According to AM05, Ag4Al3 [Immm] has a near-Fermi-level density of states (DOS, window half-width ≈ 0.4 eV) of 0.260 states/eV per atom.